At the r²SCAN+rVV10 level, BaIn2Br4 (#31) shows a magnetic moment of 0.00 μB per atom.
According to DFT (PBEsol), C54 TiSi2 (+1.5% uniaxial strain along [010], other dimensions held) has an electron-phonon coupling constant λ of 0.286 and an electrons' mean free path at 300 K of 11.65 nm.
According to HSE06@PBE, SrAgTeF (#129) has a calculated smallest direct gap of 2.328 eV.
According to PBEsol+D3(BJ), Li2InGaTe4 (#82) has a hole mass (harmonic mean over directions) of 0.363 m_e.